Computed values

compound	symmetry	method	result
BaF3	P21/m	r²SCAN	mean Bader charge (Ba) 1.75 e; mean Bader charge (F) -0.58 e
triclinic C13H20Br2O5	P1	r2SCAN+rVV10	mean Bader charge (C) 0.35 e; mean Bader charge (H) 0.08 e; mean Bader charge (O) -1.15 e; mean Bader charge (Br) -0.18 e